DFT results

We ran r²SCAN+rVV10 on Al3O3N (R-3m) and found that its conventional cell volume (hexagonal axes, 42 atoms) is 379.7 Å³. When Cu2GeF8 (C2/m) is calculated with r²SCAN+rVV10, the conventional cell volume (22 atoms) is 256.3 Å³ and the volume per atom is 11.65 Å³. When Co8Au2Zn3 (I-43m) is calculated with DFT-PBE, the conventional cell volume (52 atoms) is 665.1 Å³. When rock-salt SnSe is calculated with PET-OMat-S (machine-learned potential), the conventional cell volume is 222.2 Å³ and the number of atoms in the cell is 8. We ran DFT-r2SCAN on Ba4Pd5As5 (Cmcm) and found that its conventional cell volume is 1352 Å³ and its number of atoms in the cell is 56. We ran DFT-r2SCAN on SrIrAs (P63/mmc) and found that its conventional cell volume (Z = 2) is 139.4 Å³ and its volume per atom is 23.23 Å³. We ran PET-OMAD-S (machine-learned potential) on GaAlO3 (R-3) and found that its conventional cell volume (hexagonal axes, 30 atoms) is 274.1 Å³. We ran PBE+U on LiNi2Ga3O8 (Cm) and found that its conventional cell volume (Z = 2) is 290.1 Å³. We ran DFT-r2SCAN on EuPd2AuP (P4/nmm) and found that its conventional cell volume (10 atoms) is 189.3 Å³. We ran DFT (LDA) on Ca2PI (R-3m) and found that its conventional cell volume (hexagonal axes) is 327.5 Å³ and its number of atoms in the cell is 12. When Li7Ge2O6F3 (P-31m) is calculated with r²SCANh, the conventional cell volume is 147.1 Å³ and the number of formula units Z is 1. When Sc2BiAs (R-3m) is calculated with PET-OMAD-S (machine-learned potential), the conventional cell volume (hexagonal axes) is 273.7 Å³ and the number of atoms in the cell is 12. When BaPbP (P-6m2) is calculated with DFT-PBE, the conventional cell volume is 98.17 Å³, the number of formula units Z is 1 and the volume per atom is 32.72 Å³. We ran DFT-r2SCAN on Ag2Au (Immm) and found that its conventional cell volume (Z = 2) is 104.1 Å³ and its volume per atom is 17.35 Å³. We ran DFT-r2SCAN on HfVO4 (Cmmm) and found that its conventional cell volume is 134.0 Å³ and its number of atoms in the cell is 12. When 2H-WSe2 (P63/mmc) is calculated with optB88-vdW, the conventional cell volume (Z = 2) is 128.0 Å³. We ran DFT-PBEsol on ZnCr2TeSe3 (R-3m) and found that its conventional cell volume (hexagonal axes, Z = 6) is 896.3 Å³ and its volume per atom is 21.34 Å³. We ran r²SCAN+D4 on (NS2)(AsF6) (C2/m) and found that its conventional cell volume is 309.6 Å³ and its number of atoms in the cell is 20. We ran DFT-r2SCAN on CuNbO4 (Pbcm) and found that its conventional cell volume (24 atoms) is 283.2 Å³. We ran r²SCAN+rVV10 on Na2BaNiSi3 (Cmcm) and found that its conventional cell volume (28 atoms) is 660.5 Å³ and its volume per atom is 23.59 Å³. When Ca3AgZn3 (C2/m) is calculated with DFT-r2SCAN, the conventional cell volume (28 atoms) is 682.9 Å³ and the volume per atom is 24.39 Å³. When PtSc6S4 (Cmcm) is calculated with DFT-r2SCAN, the conventional cell volume (Z = 4) is 822.8 Å³. When CuLa2N2 (I4/mmm) is calculated with optB86b-vdW, the conventional cell volume (Z = 2) is 172.0 Å³ and the volume per atom is 17.20 Å³. When SrPtSn (P-62m) is calculated with DFT-PBEsol, the conventional cell volume (9 atoms) is 210.8 Å³. When La2Co2Ge (R-3m) is calculated with DFT-HSE06, the conventional cell volume (hexagonal axes, Z = 3) is 383.7 Å³. We ran r²SCANh on In17Al18BiP36 (Pm) and found that its conventional cell volume is 1657 Å³ and its number of formula units Z is 1. When Cs2KB6O10Br (Cm) is calculated with DFT-r2SCAN, the conventional cell volume (40 atoms) is 565.2 Å³. When Ag3PS4 (I-42m) is calculated with DFT-HSE06, the conventional cell volume is 351.9 Å³ and the number of formula units Z is 2. When TaMo (Amm2) is calculated with SevenNet-0 (machine-learned potential), the conventional cell volume is 271.8 Å³ and the number of atoms in the cell is 16. We ran DFT-r2SCAN on CsKPa2Si4O14 (Amm2) and found that its conventional cell volume (44 atoms) is 752.8 Å³ and its volume per atom is 17.11 Å³. We ran DFT-r2SCAN on SrRh6Si3As (P-6m2) and found that its conventional cell volume is 165.2 Å³, its number of formula units Z is 1 and its volume per atom is 15.02 Å³. When BiGaSe3 (C2/m) is calculated with r²SCAN+rVV10, the conventional cell volume (Z = 4) is 554.8 Å³.